When TiV2C2N (C2, no. 5) is calculated with GFN1-xTB (tight binding), the cell volume (12 atoms) is 104.2 Å³.

When Zn3Ag5 (Amm2, no. 38) is calculated with DFT (PBEsol), the unit cell volume is 249.6 Å³ and the number of atoms in the cell is 16.

We ran DFT (PBEsol) on ScAl3N4 (P3m1, no. 156) and found that its unit cell volume (8 atoms) is 90.86 Å³.

We ran r2SCAN+rVV10 on InSnCrCl6 (P3, no. 143) and found that its cell volume (Z = 1) is 221.9 Å³.